{"formula": "Pt3SmB", "sg": "P4mm, tetragonal", "xc": "r²SCAN", "K_0 [GPa]": 191}